Simulation summary

orthorhombic CdO₂H₂ (Pmn2₁, no. 31) was studied in r2SCAN meta-GGA, where its conventional cell volume (10 atoms) equals 98.30 Å³. tetragonal W₅Ta₄Ti (P4/mmm, no. 123) was studied in r2SCAN meta-GGA, where its volume of the unit cell (10 atoms) equals 166.4 Å³. Within r2SCAN meta-GGA, trigonal Ge₂S₃ (P3̄1m, no. 162) is found to have a volume of the unit cell (10 atoms) of 260.5 Å³. rhombohedral AlBiO₃ was studied in PET-OMat-S (machine-learned potential), where its unit-cell volume (hexagonal axes, Z = 6) equals 341.7 Å³. monoclinic LaCdSrBaTe₄ (P2/m, no. 10) was studied in r2SCAN meta-GGA, where its cell volume equals 291.4 Å³ and its number of formula units Z equals 1. Within DFT-LDA, trigonal Sn₂SSe₃ (P3m1, no. 156) is found to have a volume of the conventional unit cell (6 atoms) of 142.0 Å³. orthorhombic Sr₂LiNH₂ (Pnma, no. 62) was studied in r2SCAN+rVV10, where its cell volume V (24 atoms) equals 395.5 Å³ and its volume per atom equals 16.48 Å³. Within r2SCAN+U, orthorhombic Fe₄Sr₂Ba₂O₁₁ (Cmmm, no. 65) is found to have a unit cell volume (38 atoms) of 484.9 Å³. InGa3N3Sb (P3m1) was studied in DFT (PBEsol), where its cell volume (8 atoms) equals 129.6 Å³ and its volume per atom equals 16.20 Å³. Within r2SCAN meta-GGA, tetragonal Co₉H (I4/mmm, no. 139) is found to have a unit cell volume (20 atoms) of 200.0 Å³ and a volume per atom of 10.00 Å³. Within rev-vdW-DF2, hexagonal WNbTe₄ (P6̄m2, no. 187) is found to have a unit cell volume of 156.0 Å³ and a number of atoms in the cell of 6. Within DFT (PBE), orthorhombic Cu₃Ge is found to have a unit-cell volume (Z = 2) of 103.1 Å³. dolomite CaMg(CO3)2 (R-3) was studied in r2SCAN meta-GGA, where its cell volume V (hexagonal axes) equals 318.0 Å³, its number of formula units Z equals 3 and its volume per atom equals 10.60 Å³. Within r2SCAN meta-GGA, monoclinic CuBaTeF (P2₁/m, no. 11) is found to have a volume of the conventional unit cell of 184.1 Å³ and a number of formula units Z of 2. tetragonal Mn₂Mg₈Si₅ (I4/m, no. 87) was studied in r2SCAN+rVV10, where its cell volume V (Z = 2) equals 605.1 Å³. Ru2GeSi (P21) was studied in DFT-LDA, where its volume of the conventional unit cell equals 106.0 Å³ and its number of atoms in the cell equals 8. Within rVV10, trigonal Ti₅SSe₉ (P3m1, no. 156) is found to have a cell volume V of 331.9 Å³, a number of formula units Z of 1 and a volume per atom of 22.13 Å³. PbS (I4/mmm) was studied in vdW-DF3-opt1, where its unit-cell volume equals 104.5 Å³ and its number of atoms in the cell equals 4. trigonal Sr₃O₂S (P3̄m1, no. 164) was studied in MACE-MPA-0 (machine-learned potential), where its volume of the conventional unit cell (6 atoms) equals 124.3 Å³. Within DFT-LDA, hexagonal Pd₃W (P6₃/mmc, no. 194) is found to have a volume of the conventional unit cell (8 atoms) of 114.2 Å³ and a volume per atom of 14.28 Å³. Within BEEF-vdW, LaNiAl2 (Cmcm) is found to have a cell volume (Z = 4) of 320.7 Å³. Within WC, CLYC (YLiCs₂Cl₆) is found to have a conventional cell volume of 1086 Å³ and a number of atoms in the cell of 40. Within r2SCAN+rVV10, TbBiTe3 (Fddd) is found to have a unit cell volume (Z = 16) of 2890 Å³. U3Ni3Bi4 (I-43d) was studied in r2SCAN meta-GGA, where its volume of the unit cell equals 898.4 Å³, its number of atoms in the cell equals 40 and its volume per atom equals 22.46 Å³. rhombohedral TiTaC₂ (R3̄m, no. 166) was studied in DFT-LDA, where its volume of the unit cell (hexagonal axes) equals 123.4 Å³ and its number of atoms in the cell equals 12. Within r2SCANh, hexagonal Mo₅Ge₃ (P6₃/mcm, no. 193) is found to have a unit cell volume of 241.8 Å³ and a number of atoms in the cell of 16. Within r2SCAN meta-GGA, monoclinic TlSeO₃F (P2₁/m, no. 11) is found to have a volume of the conventional unit cell of 194.6 Å³ and a number of formula units Z of 2. Within r2SCAN meta-GGA, hexagonal MoN₂ (P6₃/mmc, no. 194) is found to have a unit cell volume (Z = 2) of 56.64 Å³. Within DFT (PBEsol), rhombohedral In₂Li₂RbCs₃Cl₁₂ (R3m, no. 160) is found to have a conventional cell volume (hexagonal axes, 60 atoms) of 1625 Å³ and a volume per atom of 27.08 Å³. Within MACE-MPA-0 (machine-learned potential), monoclinic GeSiC (Cm, no. 8) (remark: doubtful: it relaxed to a cell whose proportions differ from the given one's by over 8%) is found to have a unit cell volume of 171.1 Å³ and a number of formula units Z of 4. Within HSE06 hybrid DFT, cubic Lu₄NO₃ (Pm3̄m, no. 221) is found to have a cell volume (Z = 1) of 103.6 Å³. monoclinic Pt₂Rb₈As₃P (Cm, no. 8) was studied in MACE-MPA-0 (machine-learned potential), where its unit cell volume equals 1143 Å³, its number of formula units Z equals 2 and its volume per atom equals 40.84 Å³.